r2SCAN predicts that the 119Sn Mössbauer resonance in tetragonal MgAg7In2Sn2 (I4/mmm, #139) has a Sn Mössbauer shift δ (w.r.t. CaSnO3 or SnO2) of 2.65 mm/s, a quadrupole splitting ΔEQ of Sn of 0.64 mm/s, a Vzz(Sn) of -7.71 ×10²¹ V/m² and an EFG asymmetry (Sn) of 0.02. r2SCAN+rVV10 predicts that triclinic Tl2HgPaBr6 (P1, #1) has an occupation n_5f per Pa atom of 1.8, a DOS-weighted average of E − E_VBM over occupied Pa 5f states of -1.26 eV, an occupation n_4p per Br atom of 5.3 and a DOS-weighted average of E − E_VBM over occupied Br 4p states of -3.39 eV. a dielectric-dependent hybrid + SOC predicts that β-Ga2O3/β-Al0.5In0.5GaO3 on β-In0.25Ga1.75O3(−201) (remark: this method failed a lab check: barrier for holes) has a valence band lineup (first layer measured from the second layer) of -0.325 eV. r2SCAN with HSE06 band edges gives an O substitutional on N (O_N) in cubic GaAl3N4 (P-43m, #215) (in the growth that favours it most) (remark: further charges may be stable) a ΔEf(q = +1) with the Fermi energy at the VBM of -2.14 eV and a ΔEf(q = -1) with the Fermi energy at the VBM of 7.13 eV. HSE06 + SOC predicts that negative charge carriers (e⁻) in hexagonal Ca7H12Cl2 (P-6, #174) has a thermopower at 600 K for a doping level of 1e+18 cm⁻³ of -752 μV/K, a thermopower at 600 K for a doping level of 1e+19 cm⁻³ of -554 μV/K, a thermopower at 600 K for a doping level of 1e+20 cm⁻³ of -357 μV/K and a thermopower at 600 K for a doping level of 1e+21 cm⁻³ of -174 μV/K. TASK predicts that a 2D form of NbW2S5Te (remark: doubtful) has a vacuum work function of 5.17 eV. r2SCAN+rVV10 gives tetragonal MgHgCd2Se4 (I-42m, #121) a formation enthalpy of -0.78 eV atom⁻¹. HSE06 + SOC gives negative charge carriers (e⁻) in orthorhombic InO(OH) (indium oxide hydroxide) (Pmn21, #31) a thermopower at 600 K for a doping level of 1e+18 cm⁻³ of -418 μV/K, a thermopower at 600 K for a doping level of 1e+19 cm⁻³ of -227 μV/K and a thermopower at 600 K for a doping level of 1e+20 cm⁻³ of -77 μV/K. r2SCAN+rVV10 predicts that tetragonal Co5Ni (P4/mmm, #123) has a net spin moment of 1.67 μB/atom. r2SCAN gives orthorhombic Nd2AuP3 (Pnma, #62) a density of states at the Fermi energy of 0.089 per eV per atom. r2SCAN predicts that tetragonal La2Ir4AuSb3 (P-4m2, #115) has an occupation n_5d per La atom of 2.2, an occupied La 5d band centre relative to EF of -2.80 eV, an occupation n_4f per La atom of 0.2, an occupied La 4f band centre relative to EF of -1.90 eV, an occupation n_5d per Ir atom of 8.2 and an occupied Ir 5d band centre relative to EF of -2.90 eV. r2SCAN gives Pd2Sn (P63/mmc) a hyperbolic bandwidth of 0.25 eV and an average interband ε₂ between 800 and 2500 nm of 11. r2SCAN predicts that orthorhombic RuCuZnGa (Pmmm, #47) has an elastic constant C44 of 29.3 GPa, an elastic constant C55 of 110 GPa and an elastic constant C66 of 124 GPa. r2SCAN+rVV10 predicts that Fd-3m PrMg2(100) on P42/mnm RuO2(110) has a W_sep of 4.05 J/m2, a minimum distance across the interface d_min of 1.94 Å and a contact potential difference V_CPD of -2.42 eV. r2SCAN+U predicts that tetragonal Ba2HfMoO6 (I4/mmm, #139) has an electron effective mass mn* (density of states) of 1.7 m₀, an electron effective density of states (Nc) at room temperature of 5.4e+19 cm^-3, a spacing of the two lowest conduction bands in the spin channel of the CBM of 0.88 eV, a hole eff. mass of 4.7 m₀, a density-of-states mass md* for holes of 10 m₀ and a valence-band effective DOS at room temperature of 8.3e+20 cm^-3. r2SCAN+rVV10 gives cubic CsPbF3 (110) on a hexagonal BN (0001) substrate a W_sep of 0.28 J/m2, a minimum distance across the interface d_min of 2.82 Å and an interface dipole of 0.15 eV. r2SCAN shifted to the HSE06 gap predicts that orthorhombic SrSnO3 (strontium tin oxide) (C2221, #20) has a n∞ of 1.88, an ε∞ of 3.54, a real part of the complex refractive index at 589 nm of 1.91, a birefringence in the long-wavelength limit of 0.033, an optical birefringence at 589 nm of 0.034 and an Abbe no. of 37. rSCAN predicts that a neutral native N interstitial (N_i) in trigonal TaNbN2 (P-3m1, #164) (36-atom cell, from the pure elements) (remark: doubtful: it includes the strain energy of another functional's geometry) has a formation energy E_f of 3.09 eV. r2SCAN predicts that tetragonal MnFe2Ru (I4/mmm, #139) has a volume dependence of the magnetic moment, ∂ln m/∂ln V of 1.02 and a bulk modulus under hydrostatic loading of 155 GPa. r2SCAN gives tetragonal Ti2RhAu (P4/mmm, #123) a nearest-neighbour bond length d(Ti–Au) of 2.79 Å and a nearest-neighbour bond length d(Ti–Rh) of 2.79 Å. HISS predicts that tetragonal MgYSn2 (P4/mmm, #123) (+1.5% shear strain between [001] and [110]) has a N(E) within ~0.2 eV of EF of 0.442 states/eV per atom, an avg. Fermi velocity vF of 7.242 10⁵ m/s, a strain energy of 0.463 meV atom⁻¹ and a shear component of the stress tensor of 0.310 GPa. r2SCAN predicts that orthorhombic Ba3Si2N4 (Imma, #74) has a hyperbolic bandwidth of 0.16 eV and an average interband ε₂ between 800 and 2500 nm of 6.6. r2SCAN predicts that cubic Cs4KZn3F12 (Im-3m, #229) has a nearest-neighbour bond length d(Zn–F) of 1.85 Å, a nearest-neighbour bond length d(K–F) of 2.51 Å and a nearest-neighbour bond length d(Cs–F) of 3.09 Å. GW (G₀W₀@HSE06) predicts that tetragonal Li2Ba2O3 (I4/mmm, #139) has a calculated bandgap of 4.41 eV.